Simulation summary

- KAlGe2P4 (I-4m2, #119): r2SCAN net magnetic moment 0.00 μB/formula unit
- Ba2CuZnCr2F14 (C2/c, #15): r2SCAN+U total spin moment per formula unit 5.0 μB
- CoRhFeGa (Pmmm, #47): r2SCAN (remark: another spin order may be lower) total magnetic moment 4.94 μB/formula unit
- NaSr5Ni5O15 (P1, #1): r2SCAN+U net moment per formula unit 1.00 μB
- CaPt(CN)2 (R-3m, #166): r2SCAN net magnetic moment 0.00 μB/formula unit
- Ga4Sb2O9 (Pbam, #55): r2SCAN total magnetic moment per formula unit 0.00 μB
- Y3MnNi8 (R3m, #160): r2SCAN magnetic moment per formula unit 5.41 μB
- NaZnAs (P4/nmm): r2SCAN+rVV10 total magnetic moment per formula unit 0.00 μB
- Sc2MnNi3 (P63/mmc): r2SCAN magnetic moment 3.55 μB per formula unit
- Cs3Na2GeAs3 (P-62m, #189): r2SCAN+rVV10 net magnetisation 0.00 μB per formula unit
- SrBe3P3 (P42mc): r2SCAN magnetic moment 0.00 μB/formula unit
- MnFePd2 (I-4m2, #119): PBEsol (remark: not the ground state) net moment per formula unit 7.56 μB
- ScAlO3 (R-3, #148): r2SCAN magnetic moment 0.00 μB per formula unit
- VMnSb2 (P-3m1, #164): r2SCAN+rVV10 total spin moment 0.81 μB per formula unit
- VNbSe4 (P21/c, #14): r2SCAN+D3(BJ)-ATM (remark: another spin order may be lower) total magnetization per formula unit 2.01 Bohr magnetons
- Li3Y3W2O12 (Ia-3d, #230): HSE06 total spin moment 0.00 μB/formula unit
- BaSi2B2O8 (P-3, #147): r2SCAN magnetic moment per formula unit 0.00 μB
- alpha-Fe2O3 (R-3c): r2SCAN+U magnetic moment 0.00 μB per formula unit
- Li4NiBiO6 (C2/c, #15): PBE+U (remark: another spin order may be lower) total spin moment 1.00 μB per formula unit
- RhAg6 (I4/mmm, #139): HISS (remark: another spin order may be lower) total magnetic moment 1.30 μB/formula unit
- Ruddlesden–Popper NaYTiO4 (P-421m, #113): r2SCAN total spin moment 0.00 μB per formula unit
- K2B4O5(OH)4·H2O (P-1, #2): r2SCAN net magnetic moment 0.00 μB per formula unit
- Ti6Ga2C (P4/mmm, #123): r2SCAN net moment 0.00 μB/formula unit
- SnS2 (Fd-3m): HSE06+D3 magnetic moment per formula unit 0.00 μB